Task: estimate the r2SCAN meta-GGA result for Ba2MgPd4Sb3 [P-4m2].
Answer: CIELAB lightness L* 73, CIELAB a* (+ red, − green) 5, b* value 15 and chroma in the CIE L*a*b* colour space 16

Task: estimate the r2SCAN meta-GGA result for IrSb2 [Pnnm].
Answer: CIELAB lightness L* 70, CIELAB a* (+ red, − green) 2, b* value -5 and chroma in the CIE L*a*b* colour space 6

Q: What does r2SCAN meta-GGA give for La3Rh2Cu2Ge4 [Immm]?
A: The CIELAB lightness L* is 72, the CIELAB a* (+ red, − green) is -1, the b* value is 3 and the chroma in the CIE L*a*b* colour space is 3.

Q: What does r2SCAN meta-GGA give for tricobalt boride [Pnma]?
A: The CIELAB lightness L* is 82, the CIELAB a* (+ red, − green) is 2, the b* value is 2 and the chroma in the CIE L*a*b* colour space is 3.

Task: estimate the r2SCAN meta-GGA result for Pd6PtGa [P4/mmm].
Answer: CIELAB lightness L* 85, CIELAB a* (+ red, − green) 2, b* value 5 and chroma in the CIE L*a*b* colour space 5

Q: What does r²SCAN+rVV10 give for BaPt2BiSb [P21/m]?
A: The CIELAB lightness L* is 72, the CIELAB a* (+ red, − green) is 1, the b* value is 6 and the chroma in the CIE L*a*b* colour space is 6.

Task: estimate the r2SCAN meta-GGA result for ZrIrZn2 [Pmmn].
Answer: CIELAB lightness L* 78, CIELAB a* (+ red, − green) -2, b* value 0.00 and chroma in the CIE L*a*b* colour space 2

Task: estimate the r2SCAN meta-GGA result for Ni3RhPt4 [I4/mmm].
Answer: CIELAB lightness L* 88, CIELAB a* (+ red, − green) 1, b* value 3 and chroma in the CIE L*a*b* colour space 3

Task: estimate the r2SCAN meta-GGA result for Mn2GaC [R3m].
Answer: CIELAB lightness L* 78, CIELAB a* (+ red, − green) 1, b* value 5 and chroma in the CIE L*a*b* colour space 6

Task: estimate the r2SCAN meta-GGA result for Ni4In3Ga2 [C2/m].
Answer: CIELAB lightness L* 77, CIELAB a* (+ red, − green) 0.00, b* value 4 and chroma in the CIE L*a*b* colour space 4

Task: estimate the r2SCAN meta-GGA result for V2Co9Ga [P4/mmm].
Answer: CIELAB lightness L* 85, CIELAB a* (+ red, − green) 1, b* value 3 and chroma in the CIE L*a*b* colour space 4

Q: What does r2SCAN meta-GGA give for Ca2RuIr3Ga4 [P-4m2]?
A: The CIELAB lightness L* is 82, the CIELAB a* (+ red, − green) is 1, the b* value is 3 and the chroma in the CIE L*a*b* colour space is 3.

Task: estimate the r2SCAN meta-GGA result for HfPt5P [P4/mmm].
Answer: CIELAB lightness L* 78, CIELAB a* (+ red, − green) 2, b* value -3 and chroma in the CIE L*a*b* colour space 3

Q: What does r2SCAN meta-GGA give for Ti8Rh3Pd [P4/mmm]?
A: The CIELAB lightness L* is 83, the CIELAB a* (+ red, − green) is -3, the b* value is 7 and the chroma in the CIE L*a*b* colour space is 7.

Q: What does r2SCAN meta-GGA give for Ir5CuGa6 [P2/m]?
A: The CIELAB lightness L* is 77, the CIELAB a* (+ red, − green) is 1, the b* value is 5 and the chroma in the CIE L*a*b* colour space is 5.

Task: estimate the r2SCAN meta-GGA result for Ca3Pt4Zn7 [C2/m].
Answer: CIELAB lightness L* 85, CIELAB a* (+ red, − green) 1, b* value 10 and chroma in the CIE L*a*b* colour space 10